DFT results

Within DFT-r2SCAN, MgAg₉Zn₂ intermetallic (space group P4/mmm) is found to have a mean Bader basin volume (Mg) of 6.1 Å³, a mean Bader basin volume (Ag) of 18.7 Å³ and a mean Bader basin volume (Zn) of 13.9 Å³.
Within r2SCAN+U, Mn2SiO4 (space group Pnma) is found to have a mean Bader basin volume (Mn) of 10.4 Å³, a mean Bader basin volume (Si) of 2.9 Å³ and a mean Bader basin volume (O) of 14.4 Å³.
Sc₃Pd₂PtIn₃ intermetallic (space group P6̄2m) was studied in DFT-r2SCAN, where its mean Bader basin volume (Sc) equals 11.8 Å³, its mean Bader basin volume (Pd) equals 25.6 Å³, its mean Bader basin volume (Pt) equals 24.4 Å³ and its mean Bader basin volume (In) equals 21.5 Å³.
Within DFT-r2SCAN, ScCoNiZn intermetallic (space group F4̄3m) is found to have a mean Bader basin volume (Sc) of 9.8 Å³, a mean Bader basin volume (Co) of 14.9 Å³, a mean Bader basin volume (Ni) of 15.3 Å³ and a mean Bader basin volume (Zn) of 13.6 Å³.
Within DFT-r2SCAN, Co₄ZnAl₅ intermetallic (space group P4/mmm) is found to have a mean Bader basin volume (Co) of 18.5 Å³, a mean Bader basin volume (Zn) of 17.3 Å³ and a mean Bader basin volume (Al) of 5.9 Å³.
La₆CoPt₂ intermetallic (space group P2₁/c) was studied in DFT-r2SCAN, where its mean Bader basin volume (La) equals 29.8 Å³, its mean Bader basin volume (Co) equals 23.5 Å³ and its mean Bader basin volume (Pt) equals 35.9 Å³.
Within r2SCAN+rVV10, BaS3 (space group Aea2) is found to have a mean Bader basin volume (Ba) of 26.6 Å³ and a mean Bader basin volume (S) of 28.2 Å³.
Within r2SCAN+U, scandium molybdenum oxide (ScMo₂O₆) (space group P2₁) is found to have a mean Bader basin volume (Sc) of 8.4 Å³, a mean Bader basin volume (Mo) of 10.1 Å³ and a mean Bader basin volume (O) of 12.7 Å³.
Sr₃CaRh intermetallic (space group C222₁) was studied in r2SCAN+rVV10, where its mean Bader basin volume (Sr) equals 38.9 Å³, its mean Bader basin volume (Ca) equals 27.3 Å³ and its mean Bader basin volume (Rh) equals 62.9 Å³.
Within r2SCAN+rVV10, ytterbium cadmium antimonide (YbCd₂Sb₂) (space group P3̄m1) is found to have a mean Bader basin volume (Yb) of 18.6 Å³, a mean Bader basin volume (Cd) of 23.3 Å³ and a mean Bader basin volume (Sb) of 37.0 Å³.
cubic CdCsBr₃ was studied in r2SCAN+rVV10, where its mean Bader basin volume (Cs) equals 38.8 Å³, its mean Bader basin volume (Cd) equals 16.5 Å³ and its mean Bader basin volume (Br) equals 36.8 Å³.
Sc₂PdPt₂Zn intermetallic (space group Ibam) was studied in DFT-r2SCAN, where its mean Bader basin volume (Sc) equals 10.7 Å³, its mean Bader basin volume (Pd) equals 18.0 Å³, its mean Bader basin volume (Pt) equals 26.1 Å³ and its mean Bader basin volume (Zn) equals 12.7 Å³.
Within DFT-r2SCAN, beta-Mo₂ZrO₈ is found to have a mean Bader basin volume (Zr) of 9.7 Å³, a mean Bader basin volume (Mo) of 9.7 Å³ and a mean Bader basin volume (O) of 14.2 Å³.
TiCuGa2 (space group P4/mmm) was studied in DFT-r2SCAN, where its mean Bader basin volume (Ti) equals 10.5 Å³, its mean Bader basin volume (Cu) equals 14.3 Å³ and its mean Bader basin volume (Ga) equals 16.1 Å³.
Zr₄CP₂N (space group P3̄m1) was studied in DFT-r2SCAN, where its mean Bader basin volume (Zr) equals 12.7 Å³, its mean Bader basin volume (C) equals 15.5 Å³, its mean Bader basin volume (P) equals 22.2 Å³ and its mean Bader basin volume (N) equals 13.6 Å³.
Within r2SCAN+rVV10, cesium palladium hydride (Cs₂PdH₄) (space group P4₂/mnm) is found to have a mean Bader basin volume (Cs) of 39.7 Å³, a mean Bader basin volume (Pd) of 27.0 Å³ and a mean Bader basin volume (H) of 11.3 Å³.
Within DFT-r2SCAN, platinum boride (PtB) (space group I4/mmm) is found to have a mean Bader basin volume (Pt) of 20.0 Å³ and a mean Bader basin volume (B) of 7.3 Å³.
Within r2SCAN+rVV10, C₁₁H₁₁NO₃S (space group P1̄) is found to have a mean Bader basin volume (C) of 8.8 Å³, a mean Bader basin volume (H) of 5.7 Å³, a mean Bader basin volume (O) of 16.5 Å³, a mean Bader basin volume (N) of 10.7 Å³ and a mean Bader basin volume (S) of 26.3 Å³.
Within DFT-r2SCAN, Hf₆C₃O₂N (space group C2/m) is found to have a mean Bader basin volume (Hf) of 11.5 Å³, a mean Bader basin volume (C) of 13.4 Å³, a mean Bader basin volume (O) of 11.9 Å³ and a mean Bader basin volume (N) of 12.9 Å³.
Within r2SCAN+rVV10, Sc5Se8 (space group C2/m) is found to have a mean Bader basin volume (Sc) of 10.6 Å³ and a mean Bader basin volume (Se) of 33.1 Å³.
cesium tin chloride (Cs₆SnCl₈) (space group R3̄) was studied in r2SCAN+rVV10, where its mean Bader basin volume (Cs) equals 37.3 Å³, its mean Bader basin volume (Sn) equals 22.2 Å³ and its mean Bader basin volume (Cl) equals 35.6 Å³.
silver copper rhodium fluoride (Ag₂CuRhF₆) (space group P2₁/c) was studied in DFT-r2SCAN, where its mean Bader basin volume (Ag) equals 18.1 Å³, its mean Bader basin volume (Cu) equals 9.9 Å³, its mean Bader basin volume (Rh) equals 12.2 Å³ and its mean Bader basin volume (F) equals 11.7 Å³.
Within DFT-r2SCAN, Mn₃Fe intermetallic (space group P4/mmm) is found to have a mean Bader basin volume (Mn) of 12.8 Å³ and a mean Bader basin volume (Fe) of 13.8 Å³.
LuNiGa₂ intermetallic (space group Cmcm) was studied in DFT-r2SCAN, where its mean Bader basin volume (Lu) equals 14.6 Å³, its mean Bader basin volume (Ni) equals 15.6 Å³ and its mean Bader basin volume (Ga) equals 17.3 Å³.